DFT results

MoP2 (molybdenum diphosphide) in Cmc21
functional: PET-MAD-S 1.6 (machine-learned potential)
remark: without LO-TO splitting
ω_max(Γ): 485 cm-1

ordered GeTe0.875Se0.125 in R3m
functional: r²SCAN+rVV10
occupation n_4s per Ge atom: 1.9
centroid of the occupied Ge 4s PDOS (E_VBM = 0): -7.53 eV
occupation n_4p per Ge atom: 2.2
occupation n_5s per Te atom: 1.8
centroid of the occupied Te 5s PDOS (E_VBM = 0): -11.59 eV
occupation n_5p per Te atom: 4.1

Ag3Cu4 (100) surface in I4/mmm, 4.2 Å slab
functional: PBEsol
electronic density of states near the Fermi level (within about 0.2 eV): 0.275 states/eV per atom

Rb2CdF4 in I4/mmm
functional: HSEsol
calculated direct gap Eg,dir: 6.815 eV

Si0.375Ge0.625/Si0.1875Ge0.8125 on Si0.75Ge0.25(001)
functional: HSE06 + SOC
conduction-band edge of Si0.1875Ge0.8125 above that of Si0.375Ge0.625: 0.073 eV
valence-band edge of Si0.375Ge0.625 above that of Si0.1875Ge0.8125: -0.195 eV
calculated bandgap of Si0.375Ge0.625: 0.814 eV
calculated bandgap of Si0.1875Ge0.8125: 0.692 eV

C20H22Br2N2O2 in P-1
functional: r²SCAN+rVV10
elastic constant C44: 11.8 GPa
elastic constant C55: 4.5 GPa
elastic constant C66: 5.1 GPa
elastic constant C14: 0.7 GPa
elastic constant C15: -0.7 GPa
elastic constant C16: -0.6 GPa

ordered ZnInAsSe0.5S0.5 in Pm, 2/2 superlattice
functional: evGW@r²SCAN
calculated bandgap: 1.02 eV

Pd2CuAu in P4/mmm
functional: r2SCAN
density of states at the Fermi level: 0.57 per eV per atom